DFT results

LiBa<sub>2</sub>RuO<sub>6</sub> (No. 225) | time-dependent LDA | main EELS peak energy (TDDFT) 27.7 eV